Computed values

PBE0 gives Cs2PbF6 [No. 164] an elastic modulus C33 of 24.43 GPa, an elastic modulus C44 of 8.00 GPa, an isotropic Poisson ratio (VRH) of 0.302, a polycrystalline longitudinal sound velocity of 2.405 km/s, a vt (polycrystal) of 1.282 km/s and a θD from elastic constants of 155.0 K.